With r2SCAN meta-GGA, we obtain for Cu3AuZn3 (P-1) an electrons per atom (filled shells, Cu 3d) of 9.8, a band centre from the Fermi level (filled shells, Cu 3d) of -3.07 eV, an electrons per atom (filled shells, Au 5d) of 9.8, a band centre from the Fermi level (filled shells, Au 5d) of -5.49 eV, an electrons per atom (filled shells, Zn 3d) of 10 and a band centre from the Fermi level (filled shells, Zn 3d) of -7.86 eV. With r2SCAN meta-GGA, we obtain for strontium gallium nitride (Sr6Ga2N) (Fm-3m) (remark: metallic, and in good metals electrons carry most of the heat) a bulk over shear modulus of 1.49, a longitudinal sound speed of 3.58 km/s, a transverse sound speed of 2.13 km/s, a mean sound speed of 2.36 km/s, a Debye temperature of 219 K and a minimum lattice thermal conductivity of 0.43 W/(m K). With r2SCAN+rVV10, we obtain for C23H30O9 (P1) an electron mass (along a) of 19 m_e. Calculations on C14H12CdN4O5S2 (C2/c) with r2SCAN with spin–orbit coupling yield a valence spin splitting of 0.00 meV, a valence spin splitting coefficient α of 0.00 eV Å, a conduction spin splitting of 0.00 meV and a conduction spin splitting coefficient α of 0.00 eV Å.